Computed values

compound	symmetry	theory	volume dependence of the magnetic moment, ∂ln m/∂ln V	bulk modulus [GPa]
Ca<sub>3</sub>La<sub>2</sub>	R-3m, rhombohedral	DFT (r2SCAN)	0.96	20.0
CaMg<sub>6</sub>Sc	P4/mmm, tetragonal	DFT (r2SCAN)	0.86	37.1
WCrRh6	P-6m2	DFT (r2SCAN)	1.63	271
FeInNNi<sub>2</sub>	P4/mmm, tetragonal	DFT (r2SCAN)	1.03	186